First-principles data

Task: estimate the r²SCAN result for orthorhombic Cu<sub>6</sub>Al<sub>2</sub>Si (Immm).
Answer: total spin moment 0.00 μB per formula unit

Task: estimate the r²SCAN result for tetragonal Co<sub>4</sub>RuAl<sub>5</sub> (P4/mmm).
Answer: total spin moment 0.00 μB per formula unit

Q: What does r²SCAN give for monoclinic AuIrF<sub>8</sub> (C2)?
A: The total spin moment is 0.00 μB per formula unit.

Task: estimate the r2SCAN+rVV10 result for orthorhombic Na<sub>2</sub>Ca<sub>3</sub>Cl<sub>8</sub> (Pmmm).
Answer: total spin moment 0.00 μB per formula unit

Task: estimate the r²SCAN result for rhombohedral Li<sub>3</sub>Fe<sub>3</sub>PtO<sub>8</sub> (R-3m) (remark: not the ground state).
Answer: total spin moment 15.0 μB per formula unit

Q: What does r2SCAN+U+rVV10 give for orthorhombic Cs<sub>3</sub>Ti<sub>2</sub>Br<sub>9</sub> (Cmc2<sub>1</sub>)?
A: The total spin moment is 2.00 μB per formula unit.

Task: estimate the r²SCAN result for orthorhombic La<sub>11</sub>Mg<sub>9</sub>Ni<sub>4</sub> (Cmmm).
Answer: total spin moment 0.00 μB per formula unit

Task: estimate the r²SCAN result for tetragonal CaSm<sub>4</sub>Pd<sub>2</sub>Sb (I4/mcm) (remark: 4f moments left out).
Answer: total spin moment 0.00 μB per formula unit

Q: What does r2SCAN+U+rVV10 give for orthorhombic C<sub>3</sub>H<sub>7</sub>MnNO<sub>6</sub> (Pna2<sub>1</sub>)?
A: The total spin moment is 0.00 μB per formula unit.

Task: estimate the TPSS result for cubic PbCrO<sub>3</sub> (Pm-3m) (remark: not the ground state).
Answer: total spin moment 2.0 μB per formula unit

Task: estimate the HSE06 result for monoclinic InAl<sub>7</sub>N<sub>8</sub> (Cm).
Answer: total spin moment 0.00 μB per formula unit

Q: What does r²SCAN give for tetragonal HfTa<sub>2</sub>Fe<sub>3</sub> (P4/mmm)?
A: The total spin moment is 2.10 μB per formula unit.